Computed values

compound  symmetry  functional  result
VFe4Ir15  P4/mmm  r²SCAN  V 3d orbital occupancy per atom 3.8; occupied V 3d band centre relative to EF -2.64 eV; Fe 3d orbital occupancy per atom 6.5; occupied Fe 3d band centre relative to EF -3.59 eV; Ir 5d orbital occupancy per atom 7.9; occupied Ir 5d band centre relative to EF -3.56 eV
Ta2Pt  No. 139  MS0  E_f -0.5 eV/atom